r²SCAN gives MoZn6 [#225] an isochoric heat capacity (50 K) of 56.7 J/(mol K), an isochoric heat capacity (100 K) of 120.4 J/(mol K), an isochoric heat capacity (200 K) of 157.5 J/(mol K), an isochoric heat capacity (298 K) of 166.6 J/(mol K), an isochoric heat capacity (600 K) of 172.9 J/(mol K) and an isochoric heat capacity (1000 K) of 173.6 J/(mol K).